## monoclinic In2Sr2O5 (C2/m), electrons
r2SCAN with spin–orbit coupling results
Seebeck coefficient at 900 K and a carrier concentration of 1e+18 cm⁻³: -482 uV/K
Seebeck coefficient at 900 K and a carrier concentration of 1e+19 cm⁻³: -287 uV/K
Seebeck coefficient at 900 K and a carrier concentration of 1e+20 cm⁻³: -118 uV/K

## monoclinic VZnO3F (P21/m), electrons
HSE06 with spin–orbit coupling results
Seebeck coefficient at 900 K and a carrier concentration of 1e+18 cm⁻³: -854 uV/K
Seebeck coefficient at 900 K and a carrier concentration of 1e+19 cm⁻³: -656 uV/K
Seebeck coefficient at 900 K and a carrier concentration of 1e+20 cm⁻³: -458 uV/K
Seebeck coefficient at 900 K and a carrier concentration of 1e+21 cm⁻³: -263 uV/K

## trigonal Ca2SrN2 (P-3m1), electrons
HSE06 with spin–orbit coupling results
Seebeck coefficient at 900 K and a carrier concentration of 1e+18 cm⁻³: -536 uV/K
Seebeck coefficient at 900 K and a carrier concentration of 1e+19 cm⁻³: -345 uV/K
Seebeck coefficient at 900 K and a carrier concentration of 1e+20 cm⁻³: -205 uV/K
Seebeck coefficient at 900 K and a carrier concentration of 1e+21 cm⁻³: -138 uV/K

## monoclinic Zn3SeS2 (Cc), electrons
r2SCAN with spin–orbit coupling results
Seebeck coefficient at 900 K and a carrier concentration of 1e+18 cm⁻³: -415 uV/K
Seebeck coefficient at 900 K and a carrier concentration of 1e+19 cm⁻³: -225 uV/K
Seebeck coefficient at 900 K and a carrier concentration of 1e+20 cm⁻³: -80 uV/K

## kieserite (MgSO4·H2O), electrons
HSE06 with spin–orbit coupling results
Seebeck coefficient at 900 K and a carrier concentration of 1e+18 cm⁻³: -548 uV/K
Seebeck coefficient at 900 K and a carrier concentration of 1e+19 cm⁻³: -352 uV/K
Seebeck coefficient at 900 K and a carrier concentration of 1e+20 cm⁻³: -167 uV/K

## monoclinic Al2InP3 (Cc), electrons
HSE06 with spin–orbit coupling results
Seebeck coefficient at 900 K and a carrier concentration of 1e+18 cm⁻³: -616 uV/K
Seebeck coefficient at 900 K and a carrier concentration of 1e+19 cm⁻³: -419 uV/K
Seebeck coefficient at 900 K and a carrier concentration of 1e+20 cm⁻³: -231 uV/K
Seebeck coefficient at 900 K and a carrier concentration of 1e+21 cm⁻³: -84 uV/K

## AlB2-type ZrB2, electrons
HSE06 with spin–orbit coupling results
Seebeck coefficient at 900 K and a carrier concentration of 1e+18 cm⁻³: -29 uV/K
Seebeck coefficient at 900 K and a carrier concentration of 1e+19 cm⁻³: -29 uV/K
Seebeck coefficient at 900 K and a carrier concentration of 1e+20 cm⁻³: -29 uV/K
Seebeck coefficient at 900 K and a carrier concentration of 1e+21 cm⁻³: -26 uV/K

## Cu2O (Pn-3m), electrons
r2SCAN with spin–orbit coupling results
remark: The undoped crystal's own electrons and holes change the coefficient by 10 μV/K or more up to 10¹⁹ per cm³ at 900 K, and the second set's often at heavier doping and lower temperature too. Those values hang on the gap, and on giving electrons and holes the same relaxation time. r2SCAN usually makes a gap too narrow. HSE06 gives these bands a gap of 1.92 eV
Seebeck coefficient at 900 K and a carrier concentration of 1e+18 cm⁻³: -258 uV/K
Seebeck coefficient at 900 K and a carrier concentration of 1e+19 cm⁻³: -401 uV/K
Seebeck coefficient at 900 K and a carrier concentration of 1e+20 cm⁻³: -237 uV/K
Seebeck coefficient at 900 K and a carrier concentration of 1e+21 cm⁻³: -83 uV/K

## monoclinic TlBSe3 (Cc), holes
HSE06 with spin–orbit coupling results
Seebeck coefficient at 900 K and a carrier concentration of 1e+18 cm⁻³: 670 uV/K
Seebeck coefficient at 900 K and a carrier concentration of 1e+19 cm⁻³: 472 uV/K
Seebeck coefficient at 900 K and a carrier concentration of 1e+20 cm⁻³: 276 uV/K
Seebeck coefficient at 900 K and a carrier concentration of 1e+21 cm⁻³: 105 uV/K

## orthorhombic TlHCO2 (Pnna), electrons
r2SCAN with spin–orbit coupling results
Seebeck coefficient at 900 K and a carrier concentration of 1e+18 cm⁻³: -693 uV/K
Seebeck coefficient at 900 K and a carrier concentration of 1e+19 cm⁻³: -496 uV/K
Seebeck coefficient at 900 K and a carrier concentration of 1e+20 cm⁻³: -303 uV/K
Seebeck coefficient at 900 K and a carrier concentration of 1e+21 cm⁻³: -137 uV/K

## orthorhombic SnLaBa2S5 (Cmc21), holes
r2SCAN with spin–orbit coupling results
remark: The undoped crystal's own electrons and holes change the coefficient by 10 μV/K or more up to 10²¹ per cm³ at 300 K, up to 10²¹ at 600 K and up to 10²¹ at 900 K, and the second set's often at heavier doping and lower temperature too. Those values, of which some even have their sign reversed, hang on the overlap, and on giving electrons and holes the same relaxation time. r2SCAN can close a real gap. HSE06 gives these bands no gap
Seebeck coefficient at 900 K and a carrier concentration of 1e+18 cm⁻³: 6 uV/K
Seebeck coefficient at 900 K and a carrier concentration of 1e+19 cm⁻³: 5 uV/K
Seebeck coefficient at 900 K and a carrier concentration of 1e+20 cm⁻³: 4 uV/K
Seebeck coefficient at 900 K and a carrier concentration of 1e+21 cm⁻³: -6 uV/K

## ZrAsO4 (Cm), electrons
r2SCAN with spin–orbit coupling results
Seebeck coefficient at 900 K and a carrier concentration of 1e+18 cm⁻³: -748 uV/K
Seebeck coefficient at 900 K and a carrier concentration of 1e+19 cm⁻³: -550 uV/K
Seebeck coefficient at 900 K and a carrier concentration of 1e+20 cm⁻³: -352 uV/K
Seebeck coefficient at 900 K and a carrier concentration of 1e+21 cm⁻³: -159 uV/K

## PbCN2 (Pnma), electrons
HSE06 with spin–orbit coupling results
Seebeck coefficient at 900 K and a carrier concentration of 1e+18 cm⁻³: -630 uV/K
Seebeck coefficient at 900 K and a carrier concentration of 1e+19 cm⁻³: -432 uV/K
Seebeck coefficient at 900 K and a carrier concentration of 1e+20 cm⁻³: -239 uV/K
Seebeck coefficient at 900 K and a carrier concentration of 1e+21 cm⁻³: -77 uV/K

## triclinic Li3AlMo2O14As2 (P-1), holes
r2SCAN with spin–orbit coupling results
Seebeck coefficient at 900 K and a carrier concentration of 1e+18 cm⁻³: 859 uV/K
Seebeck coefficient at 900 K and a carrier concentration of 1e+19 cm⁻³: 661 uV/K
Seebeck coefficient at 900 K and a carrier concentration of 1e+20 cm⁻³: 463 uV/K
Seebeck coefficient at 900 K and a carrier concentration of 1e+21 cm⁻³: 267 uV/K

## orthorhombic CuK2P (Cmcm), electrons
r2SCAN with spin–orbit coupling results
Seebeck coefficient at 900 K and a carrier concentration of 1e+18 cm⁻³: -560 uV/K
Seebeck coefficient at 900 K and a carrier concentration of 1e+19 cm⁻³: -365 uV/K
Seebeck coefficient at 900 K and a carrier concentration of 1e+20 cm⁻³: -185 uV/K
Seebeck coefficient at 900 K and a carrier concentration of 1e+21 cm⁻³: -81 uV/K

## tetragonal Ag2SiP2 (I-42d), electrons
r2SCAN with spin–orbit coupling results
remark: The undoped crystal's own electrons and holes change the coefficient by 10 μV/K or more up to 10¹⁸ per cm³ at 600 K and up to 10¹⁹ at 900 K, and the second set's often at heavier doping and lower temperature too. Those values hang on the gap, and on giving electrons and holes the same relaxation time. r2SCAN usually makes a gap too narrow. HSE06 gives these bands a gap of 0.62 eV
Seebeck coefficient at 900 K and a carrier concentration of 1e+18 cm⁻³: -138 uV/K
Seebeck coefficient at 900 K and a carrier concentration of 1e+19 cm⁻³: -247 uV/K
Seebeck coefficient at 900 K and a carrier concentration of 1e+20 cm⁻³: -106 uV/K